Task: estimate the r2SCAN+rVV10 with HSE06 band edges result for the oxygen self-interstitial (O(i)) in Bi2WO10Te2 (space group C2/c, #15) (remark: further charges may be stable).
Answer: ZPL position for hole capture by a center of charge -1 2.29 eV, Franck–Condon shift for hole capture at charge -1 1.37 eV, mean phonon energy ħω for hole capture at q = -1 42 meV, classical hole capture barrier from the configuration coordinate diagram (initial charge -1) 0.16 eV, PL peak position for radiative hole capture by the -1 charge state 0.92 eV and spectral width of the emission at T = 300 K (h⁺ capture, initial q = -1) 0.69 eV

Q: What does r2SCAN+rVV10 give for Mo2NbCuSe6 (space group P6_3/mcm, #193)?
A: The ⟨γ⟩_Wulff is 0.75 J/m², the percentage of total facet area from the dominant form in the equilibrium morphology is 51 %, the flatness of the equilibrium crystal habit is 2.71, the elongation of the Wulff polyhedron is 1, the Wulff shape sphericity Ψ is 0.80 and the formation energy at a particle size of 5 nm is -0.580 eV atom⁻¹.

Task: estimate the DD-RSH-CAM result for indium at the cadmium position (In(Cd)) in BeCd3S4 (space group P-43m, #215) (remark: further charges may be stable).
Answer: (+/-) charge transition level above the VBM 3.24 eV and (+/-) charge transition level below the CBM 0.05 eV

Q: What does r2SCAN meta-GGA give for Ar(i) diffusion in α-quartz GeO2 (space group P3_121, #152) (q=0)?
A: The barrier to migration in the [0 0 1] direction is 0.23 eV and the upper bound to the energy barrier for migration in three dimensions is 1.00 eV.

Q: What does r2SCAN+U give for PuIn2TlCl6 (space group P2_1/c, #14)?
A: The mean atoms-in-molecules (AIM) basin volume for Tl is 33.4 Å³, the mean atoms-in-molecules (AIM) basin volume for In is 32.0 Å³, the mean atoms-in-molecules (AIM) basin volume for Pu is 20.5 Å³ and the mean atoms-in-molecules (AIM) basin volume for Cl is 33.9 Å³.

Q: What does r2SCAN+rVV10 with HSE06 band edges give for Im-3m Li(111) on Pn-3m SiC2N4(111) (remark: this method failed a lab check: a barrier's change between two metals on one substrate)?
A: The electron injection barrier is 1.30 eV and the hole injection barrier is 4.26 eV.

Task: estimate the r2SCAN meta-GGA result for Fe2Ni5Pt4 (space group C2/m).
Answer: slope of ln(magnetic moment) vs. ln(volume) 0.60 and bulk modulus of elasticity 221 GPa

Task: estimate the r2SCAN meta-GGA result for Ru2WV3 (space group P4/mmm, #123).
Answer: mean atoms-in-molecules (AIM) basin volume for V 9.5 Å³, mean atoms-in-molecules (AIM) basin volume for W 17.8 Å³ and mean atoms-in-molecules (AIM) basin volume for Ru 18.0 Å³

Q: What does r2SCAN meta-GGA give for Al2IrCo3Mn2 (space group P-4m2, #115)?
A: The calculated energy gap including spin-orbit interaction is 0.00 eV.

Q: What does DFT (PBEsol) give for a (10-10) slab of ScPo (space group P6_3/mmc, #194)?
A: The vacuum work function is 3.59 eV.

Task: estimate the r2SCAN meta-GGA result for the (001) surface of UMn2Ge2 (space group I4/mmm) (ending in half a plane of U over Ge).
Answer: surface energy σ 1.43 J/m²

Task: estimate the r2SCAN meta-GGA result for In2Rh3Zr2 (space group R-3m, #166).
Answer: average net Bader charge per Zr atom 1.67 e, average net Bader charge per Rh atom -1.27 e and average net Bader charge per In atom 0.25 e

Q: What does r2SCAN meta-GGA give for CdBeSi2As4 (space group I-4, #82)?
A: The mean atoms-in-molecules (AIM) basin volume for Be is 2.9 Å³, the mean atoms-in-molecules (AIM) basin volume for Cd is 21.4 Å³, the mean atoms-in-molecules (AIM) basin volume for Si is 13.8 Å³ and the mean atoms-in-molecules (AIM) basin volume for As is 29.8 Å³.

Q: What does HSE06 hybrid DFT give for Bi in place of Ge at the interface of NiGe(010) on Ge(001) (1.55×10¹⁴ per cm²) (remark: an idealized interface; the same calculation in r2SCAN failed its lab check)?
A: The energy change on moving the impurity from the main interface site to a substitutional site in the germanium interior is 1.09 eV, the E(Ge site, 3rd atomic layer of Ge) − E(main interface site) is 0.35 eV, the site energy w.r.t. the main interface site (substitutional, 1st Ge atomic layer) is 0.00 eV and the energy at the Ge site in bulk NiGe relative to the main interface site is 0.92 eV.

Q: What does r2SCAN+U give for PuSe2O6 (space group P2_1/c, #14)?
A: The mean atoms-in-molecules (AIM) basin volume for Pu is 15.7 Å³, the mean atoms-in-molecules (AIM) basin volume for Se is 15.2 Å³ and the mean atoms-in-molecules (AIM) basin volume for O is 14.3 Å³.

Task: estimate the r2SCAN meta-GGA result for the (210) surface of rock-salt CaS (space group Fm-3m) (ending in CaS over CaS).
Answer: isotropic surface stress f (tensile positive) 0.5 N/m